DFT results

cubic Mn₃Sn (space group Pm-3n, No. 223), 119Sn Mössbauer resonance by r²SCAN → isomer shift against CaSnO3 or SnO2 (Sn) 1.50 mm/s, quadrupole splitting (Sn) -0.24 mm/s, field gradient Vzz (Sn) 2.89 ×10²¹ V/m², field gradient's asymmetry (Sn) 0.25